Formula  Symmetry  Case  Functional  Remark  Result
Ba2Hf3S8  No. 12  -  r2SCAN+rVV10  -  mean atoms-in-molecules (AIM) charge on Ba 1.53 e; mean atoms-in-molecules (AIM) charge on Hf 2.27 e; mean atoms-in-molecules (AIM) charge on S -1.23 e
NaZr2TiF11  No. 12  O incorporated on the F sublattice (site 1 of 5), 1 of 22 replaced  HSE  -  calculated largest spacing between adjacent energy levels near the Fermi level 3.454 eV; calculated E_LUMO − E_HOMO 0.088 eV; net magnetic moment of the simulation cell (spin only) 3 μ_B; largest single-site spin moment (m_max) 1.038 μ_B
SrHgNiF6  No. 163  -  r2SCAN+U  -  Vzz at the Sr nucleus 0.31 ×10²¹ V/m²; (Vxx − Vyy)/Vzz at the Sr site 0.00; Sr quadrupolar coupling magnitude 2.25 MHz; position of the highest-frequency peak in the strontium NQR spectrum 0.375 MHz; (Vxx − Vyy)/Vzz at the Ni site 0.00
kieserite (MgSO4·H2O)  -  C incorporated on the O sublattice, 8f site, fractional coordinates 0.03, 0.3, 0.1  HSE  -  trap level Et − Ev (-2/-1) 5.49 eV; trap depth Ec − Et (-2/-1) 2.18 eV
2-MnP4  -  Se incorporated on the P sublattice, on the 2i (0.3, 0.65, 0.42) site  r2SCAN with HSE06 band edges  further charges may be stable  luminescence band width at 300 K for capture of a hole by the defect with charge 0 0.32 eV
Y2Au3Ga  No. 25  -  r²SCAN  -  K0 98 GPa
NaCrF6  No. 62  -  r2SCAN+U  -  effective valence band density of states (300 K) 2.4e+21 per cm³; separation of the two highest valence bands in the VBM spin channel 0.00 eV; separation of the valence-band edges of the two spin channels 1.11 eV
Na7In3Se8  No. 2  -  r2SCAN+rVV10  -  hole mass 13° off the bc-plane normal 0.44 m_0; mh* (12° from b*) 2.5 m_0; hole effective mass at 8° from the c axis 3.3 m_0
InGaAl2P2Sb2  P2  +2.4% biaxial strain in the (001) plane, other dimensions held  PET-OMat-S (machine-learned potential)  -  strain energy 11.30 meV per atom; average in-plane stress (σxx + σyy)/2 (tensile > 0) 2.698 GPa
Rh4Pd5Ge4  I4/m  -  r²SCAN  -  Im ε_inter at ħω = 0.5 eV 100; Im ε_inter at ħω = 0.75 eV 55; Im ε_inter at ħω = 1 eV 38; Im ε_inter at ħω = 1.25 eV 28; Im ε_inter at ħω = 1.5 eV 24; Im ε_inter at ħω = 2 eV 19
CaScBi  No. 129  -  r2SCAN+rVV10  -  logarithmic derivative of the magnetic moment with respect to volume 1.16; incompressibility K 47.2 GPa
Cs2MnBr5  P4/mmm  -  HSE  -  calculated energy band gap 1.49 eV